formula  space group  method  result
GaCu2BS4  I-4, #82  r²SCAN  unit-cell volume (Z = 2) 260.0 Å³
Ag3ScSb2  P4mm, #99  r²SCAN+rVV10  unit-cell volume 1650 Å³; number of atoms in the cell 78
4H-stannic sulfide  P6_3mc, #186  PET-OMat-S+D3(BJ) (machine-learned potential)  unit-cell volume 136.0 Å³; number of formula units Z 2
Na3Fr2Cl5  C2/m, #12  HISS  unit-cell volume (20 atoms) 622.3 Å³; volume per atom 31.11 Å³
ordered Ga0.25Sc0.75N  Pm, #6  r²SCAN  unit-cell volume (8 atoms) 103.4 Å³
Mg2ZrS4  C2/m  r²SCAN  unit-cell volume 322.3 Å³; number of formula units Z 2
SnAl3Sr2  R-3m, #166  r²SCAN  unit-cell volume (hexagonal axes) 445.3 Å³; number of atoms in the cell 18
Zn2PSb2As  Cc, #9  PET-OMAD-S (machine-learned potential)  unit-cell volume 597.5 Å³; number of formula units Z 4; volume per atom 24.90 Å³
Al4Co  I4/mmm, #139  PET-OMat-S (machine-learned potential)  unit-cell volume (10 atoms) 145.3 Å³; volume per atom 14.53 Å³
MoTi2N4  P6_3/mmc, #194  r²SCAN  unit-cell volume (14 atoms) 159.2 Å³
CoRu4Zr5  P4/mmm, #123  PET-MAD-S 1.6 (machine-learned potential)  unit-cell volume (Z = 1) 172.0 Å³
NaSiH  P2_1/m, #11  HSE06  unit-cell volume 101.3 Å³; number of formula units Z 2
Ti4MoCu3  P4/mmm  EAM (force field)  unit-cell volume (Z = 1) 121.9 Å³
ScLu2Li3Te6  P-31m, #162  WC  unit-cell volume (12 atoms) 310.8 Å³
HfTi2  P-62m  PET-OMat-S (machine-learned potential)  unit-cell volume (6 atoms) 114.8 Å³
ordered Mg0.75Zn0.25Cl2  R-3m, #166  r²SCAN+rVV10  unit-cell volume (hexagonal axes) 785.9 Å³; number of atoms in the cell 36